| Compound | Symmetry | System | Functional | Remark | Result |
|---|---|---|---|---|---|
| Tb2Tc2O7 | Fd-3m | - | r2SCAN | - | ΔH_f -2.77 eV/atom |
| CoSi63 | R3 | - | LDA | - | calculated energy separation between the highest filled and lowest empty states 0.000 eV |
| amorphous Si58Ca34Al8 oxynitride with 32% N | - | - | r2SCAN | a learned potential made the glass | static dielectric constant ε_0 9.379 |
| Ba2TaMoN5 | Cmc21 | - | r2SCAN | - | incompressibility 91 GPa |
| KHIF | Cm | - | r²SCAN+rVV10 | - | zz component of the F electric-field-gradient tensor in its principal axis system 21.4 ×10²¹ V/m²; η_Q(F) 0.06 |
| Sc2Fe3Si | Amm2 | - | r2SCAN | - | average volume per atom 14.7 Å³/atom |
| fergusonite YNbO4 | C2/c | O vacancy, site 8f at 0.25 0.47 0.2 | DD-RSH-CAM | further charges may be stable | charge-state transition level (+2/+1) referenced to the VBM 3.93 eV; charge-state transition level (+2/+1) under the CBM 2.46 eV; charge-state transition level (+1/0) referenced to the VBM 4.67 eV; charge-state transition level (+1/0) under the CBM 1.72 eV; charge-state transition level (0/-1) referenced to the VBM 5.46 eV; charge-state transition level (0/-1) under the CBM 0.94 eV |
| OsGe2 | C2/m | - | r²SCAN+D4 | - | lattice parameter a 8.975 Å; unit-cell edge length b 3.102 Å; c-axis lattice parameter 7.690 Å; ∠(a, c) 119.19 deg |
| Cr3SnGe2 | P6/mmm | - | SevenNet-l3i5 (machine-learned potential) | - | min. optical phonon freq. at Γ (imag. as negative) 51.26 cm-1 |
| Ru2GeSb | Pmc21 | - | HSE06 | - | bandgap calculated with spin–orbit coupling (SOC) 0.00 eV |
| CaBi2O4 | C2/m | - | r2SCAN | - | r2SCAN E_g w/o SOC 2.24 eV |
| Sc2PtGa3 | Pmm2 | - | r2SCAN | - | density of states at the Fermi energy including spin-orbit interaction 0.47 per eV per atom |